{"compound": "Mo2SiO7", "space_group": "P21, monoclinic", "method": "r2SCAN+rVV10", "magnetic moment [μ_B/atom]": 0.00}
{"compound": "Y-Pt-Al compound Y2Pt6Al", "space_group": "C2/m, monoclinic", "method": "DFT (r2SCAN)", "DOS(E_F) (with SOC) [per eV per atom]": 0.45, "E_coh with spin-orbit coupling [eV/atom]": 5.85}
{"compound": "Ca-Cu-Ag compound Ca6Cu2Ag", "space_group": "Immm, orthorhombic", "method": "DFT (r2SCAN)", "density of states at the Fermi energy [per eV per atom]": 0.78}
{"compound": "Ta-W-Mo compound TaW3Mo4", "space_group": "Immm, orthorhombic", "method": "DFT (r2SCAN)", "density of states at the Fermi energy [per eV per atom]": 0.43}
{"compound": "Cs4NaLi3Se4", "space_group": "I-42m", "method": "PET-OMAD-S+D3(BJ) (machine-learned potential)", "incompressibility [GPa]": 25}
{"compound": "Bi2TeSe2", "space_group": "R3m, rhombohedral", "method": "HSE06 + spin-orbit coupling", "intrinsic Seebeck coefficient at room temperature [uV/K]": -35}
{"compound": "Sc3AsN", "space_group": "Cmcm, orthorhombic", "method": "DFT (r2SCAN)", "magnitude of C_Q(N) [MHz]": 0.685, "highest N NQR frequency [MHz]": 0.602}
{"compound": "thallium palladium fluoride (Tl2PdF4)", "space_group": "C2/m, monoclinic", "method": "r2SCAN + spin-orbit coupling", "hole-band spin splitting [meV]": 0.00, "linear-in-k valence-band spin-splitting parameter [eV Å]": 0.00, "conduction-band spin splitting [meV]": 0.00, "spin-splitting parameter α of the conduction band [eV Å]": 0.00}
{"compound": "Ta-Pt compound Ta7Pt", "space_group": "I4/mmm, tetragonal", "system": "-0.5% uniaxial strain along [100]", "method": "DFT (r2SCAN)", "density of states N(E) averaged over approximately E_F ± 0.2 eV [states/eV per atom]": 0.674, "total energy per atom referenced to zero strain [meV atom⁻¹]": 0.308, "uniaxial stress (tension positive) [GPa]": -1.086}
{"compound": "rubidium vanadium oxide (RbV3O8)", "space_group": "P21/m, monoclinic", "system": "negative charge carriers (e⁻)", "method": "r2SCAN + spin-orbit coupling", "Seebeck coefficient at room temperature and a carrier concentration of 1e+18 cm⁻³ [uV/K]": -652, "Seebeck coefficient at room temperature and a carrier concentration of 1e+19 cm⁻³ [uV/K]": -454, "Seebeck coefficient at room temperature and a carrier concentration of 1e+20 cm⁻³ [uV/K]": -256, "Seebeck coefficient at room temperature and a carrier concentration of 1e+21 cm⁻³ [uV/K]": -73}
{"compound": "indium plutonium vanadium chloride (InPuVCl6)", "space_group": "P-31c, trigonal", "method": "r2SCAN+U", "magnetic moment [μ_B/atom]": 0.00}
{"compound": "barium platinum hafnium oxide (Ba8PtHf7O24)", "space_group": "P-3m1, trigonal", "method": "the Bethe-Salpeter equation (on r2SCAN's bands)", "S_1 exciton binding energy (BSE) [eV]": 1.890, "energy spacing from the lowest singlet exciton (S_1) to the first nondark one [meV]": 1540, "E(S_1) − E(T_1) [meV]": 379.1}